DFT results

With DFT (PBEsol), we obtain for Co<sub>3</sub>Au<sub>3</sub>Al<sub>2</sub> [Fmmm] a cell volume of 434.4 Å³, a number of atoms in the cell of 32 and a volume per atom of 13.58 Å³.
With PET-MAD-S 1.6 (machine-learned potential), we obtain for MgGa<sub>2</sub>GeN<sub>4</sub> [Pmm2] a volume of the conventional unit cell of 93.14 Å³, a number of atoms in the cell of 8 and a volume per atom of 11.64 Å³.